DFT-r2SCAN predicts that BaZn2GaSn (I4mm) has a G of 28.4 GPa, an E of 71.8 GPa, a Poisson's ratio ν of 0.26, a theoretical density of 6.37 g/cc, an incompressibility K of 50.7 GPa and a universal anisotropy of 0.08. DFT-r2SCAN predicts that YSiF7 (P21) (at 300 K) has a κL,a of 2.3 W m-1 K-1, a phonon thermal conductivity along b of 3.1 W m-1 K-1 and a lattice thermal conductivity κl in the c direction of 1.8 W m-1 K-1.